r²SCAN gives TiIrZnAl (F-43m) an average QTAIM atomic volume of Ti of 9.4 Å^3, an average QTAIM atomic volume of Ir of 27.6 Å^3, an average QTAIM atomic volume of Zn of 13.9 Å^3 and an average QTAIM atomic volume of Al of 6.3 Å^3.
r²SCAN gives La2PtSi (Amm2) an average QTAIM atomic volume of La of 23.6 Å^3, an average QTAIM atomic volume of Pt of 30.2 Å^3 and an average QTAIM atomic volume of Si of 26.3 Å^3.
r²SCAN predicts that Y3MgPd2 (P4/mmm) has an average QTAIM atomic volume of Y of 18.0 Å^3, an average QTAIM atomic volume of Mg of 28.1 Å^3 and an average QTAIM atomic volume of Pd of 29.7 Å^3.
r²SCAN predicts that AuAlCr4S8 (F-43m) has an average QTAIM atomic volume of Au of 23.4 Å^3, an average QTAIM atomic volume of Al of 5.7 Å^3, an average QTAIM atomic volume of Cr of 9.8 Å^3 and an average QTAIM atomic volume of S of 23.3 Å^3.
r²SCAN gives YPdP (P63/mmc) an average QTAIM atomic volume of Y of 14.7 Å^3, an average QTAIM atomic volume of Pd of 20.4 Å^3 and an average QTAIM atomic volume of P of 21.3 Å^3.
r²SCAN gives Au8Zn2Si (Immm) an average QTAIM atomic volume of Au of 19.3 Å^3, an average QTAIM atomic volume of Zn of 11.5 Å^3 and an average QTAIM atomic volume of Si of 10.2 Å^3.
r²SCAN predicts that Y3Ir5B2 (P4/mbm) has an average QTAIM atomic volume of Y of 13.2 Å^3, an average QTAIM atomic volume of Ir of 20.8 Å^3 and an average QTAIM atomic volume of B of 7.1 Å^3.
r²SCAN predicts that CuAg4Au4 (I4/mmm) has an average QTAIM atomic volume of Cu of 12.6 Å^3, an average QTAIM atomic volume of Ag of 15.8 Å^3 and an average QTAIM atomic volume of Au of 18.9 Å^3.
r²SCAN predicts that Ca4Pd7Au6 (Im-3m) has an average QTAIM atomic volume of Ca of 12.7 Å^3, an average QTAIM atomic volume of Pd of 19.1 Å^3 and an average QTAIM atomic volume of Au of 23.2 Å^3.
r²SCAN predicts that NdCrB4 (Pbam) has an average QTAIM atomic volume of Nd of 15.9 Å^3, an average QTAIM atomic volume of Cr of 9.8 Å^3 and an average QTAIM atomic volume of B of 9.4 Å^3.
r²SCAN predicts that Ca2LuSe3 (P-3m1) has an average QTAIM atomic volume of Ca of 13.7 Å^3, an average QTAIM atomic volume of Lu of 15.5 Å^3 and an average QTAIM atomic volume of Se of 34.6 Å^3.
r²SCAN gives Zr2TcPd (Fm-3m) an average QTAIM atomic volume of Zr of 13.9 Å^3, an average QTAIM atomic volume of Tc of 23.2 Å^3 and an average QTAIM atomic volume of Pd of 21.0 Å^3.
r²SCAN gives Sc7Rh2Bi2 (Imm2) an average QTAIM atomic volume of Sc of 13.9 Å^3, an average QTAIM atomic volume of Rh of 37.3 Å^3 and an average QTAIM atomic volume of Bi of 39.8 Å^3.
r²SCAN gives Pd5Pt2 (C2/m) an average QTAIM atomic volume of Pd of 14.4 Å^3 and an average QTAIM atomic volume of Pt of 16.5 Å^3.
r²SCAN predicts that Zr2Sb (C2/m) has an average QTAIM atomic volume of Zr of 18.2 Å^3 and an average QTAIM atomic volume of Sb of 31.6 Å^3.
r2SCAN+rVV10 gives C4H6N2O (C2/c) an average QTAIM atomic volume of C of 9.2 Å^3, an average QTAIM atomic volume of H of 5.0 Å^3, an average QTAIM atomic volume of O of 15.7 Å^3 and an average QTAIM atomic volume of N of 15.1 Å^3.
r²SCAN predicts that Zr4CuAs (P4/mcc) has an average QTAIM atomic volume of Zr of 18.9 Å^3, an average QTAIM atomic volume of Cu of 19.7 Å^3 and an average QTAIM atomic volume of As of 21.9 Å^3.
r²SCAN gives tetragonal tungsten bronze Ba3Nb5O15 an average QTAIM atomic volume of Ba of 22.5 Å^3, an average QTAIM atomic volume of Nb of 9.1 Å^3 and an average QTAIM atomic volume of O of 13.7 Å^3.
r²SCAN predicts that Ca2CoZnN (P4/mmm) has an average QTAIM atomic volume of Ca of 13.7 Å^3, an average QTAIM atomic volume of Co of 19.1 Å^3, an average QTAIM atomic volume of Zn of 29.4 Å^3 and an average QTAIM atomic volume of N of 13.8 Å^3.
r2SCAN+U gives CrSi4O10 (P-1) an average QTAIM atomic volume of Cr of 7.8 Å^3, an average QTAIM atomic volume of Si of 2.7 Å^3 and an average QTAIM atomic volume of O of 17.4 Å^3.
r2SCAN+rVV10 predicts that C10H5FN2 (P-1) has an average QTAIM atomic volume of C of 10.1 Å^3, an average QTAIM atomic volume of H of 5.9 Å^3, an average QTAIM atomic volume of N of 22.1 Å^3 and an average QTAIM atomic volume of F of 16.8 Å^3.
r²SCAN predicts that AgTeO4 (P-1) has an average QTAIM atomic volume of Ag of 17.6 Å^3, an average QTAIM atomic volume of Te of 8.7 Å^3 and an average QTAIM atomic volume of O of 13.2 Å^3.
r²SCAN predicts that LaNiRh2B (P4/mmm) has an average QTAIM atomic volume of La of 18.2 Å^3, an average QTAIM atomic volume of Ni of 13.2 Å^3, an average QTAIM atomic volume of Rh of 17.5 Å^3 and an average QTAIM atomic volume of B of 7.8 Å^3.
r2SCAN+rVV10 gives CsGdS2 (P63/mmc) an average QTAIM atomic volume of Cs of 35.3 Å^3, an average QTAIM atomic volume of Gd of 17.0 Å^3 and an average QTAIM atomic volume of S of 32.3 Å^3.
r²SCAN predicts that LaSnS3 (Pnma) has an average QTAIM atomic volume of La of 20.8 Å^3, an average QTAIM atomic volume of Sn of 17.3 Å^3 and an average QTAIM atomic volume of S of 25.2 Å^3.
r2SCAN+rVV10 predicts that UCl3F (C2/m) has an average QTAIM atomic volume of U of 17.6 Å^3, an average QTAIM atomic volume of Cl of 27.8 Å^3 and an average QTAIM atomic volume of F of 15.5 Å^3.
r²SCAN gives Nb5Al3B (P63/mcm) an average QTAIM atomic volume of Nb of 16.7 Å^3, an average QTAIM atomic volume of Al of 15.8 Å^3 and an average QTAIM atomic volume of B of 11.9 Å^3.
r²SCAN predicts that ScFe2In (Pmma) has an average QTAIM atomic volume of Sc of 12.4 Å^3, an average QTAIM atomic volume of Fe of 14.7 Å^3 and an average QTAIM atomic volume of In of 26.8 Å^3.
r²SCAN predicts that Rh2Pt3Cu3 (Immm) has an average QTAIM atomic volume of Rh of 14.1 Å^3, an average QTAIM atomic volume of Pt of 16.8 Å^3 and an average QTAIM atomic volume of Cu of 10.2 Å^3.
r²SCAN gives Zr8C3O2 (C2/m) an average QTAIM atomic volume of Zr of 16.9 Å^3, an average QTAIM atomic volume of C of 14.2 Å^3 and an average QTAIM atomic volume of O of 11.4 Å^3.
r2SCAN+rVV10 predicts that K2Tl2P2S6 (C2/m) has an average QTAIM atomic volume of K of 21.3 Å^3, an average QTAIM atomic volume of Tl of 32.6 Å^3, an average QTAIM atomic volume of P of 11.0 Å^3 and an average QTAIM atomic volume of S of 32.0 Å^3.
r²SCAN predicts that VMo2CoP4 (P-3m1) has an average QTAIM atomic volume of V of 9.6 Å^3, an average QTAIM atomic volume of Mo of 13.6 Å^3, an average QTAIM atomic volume of Co of 9.4 Å^3 and an average QTAIM atomic volume of P of 15.6 Å^3.